Computed values

dimagnesium silicate (space group Cmc2_1), Li_Mg center, site 4a: 0 0.36 0.17
functional: DFT-HSE06
remark: further charges may be stable
E(0/-1) - E_VBM: 0.64 eV
E_CBM - E(0/-1): 6.11 eV

WPdB (space group Cmcm)
functional: DFT-r2SCAN
interband contribution to ε2 at 3 eV: 17
interband contribution to ε2 at 5 eV: 8.1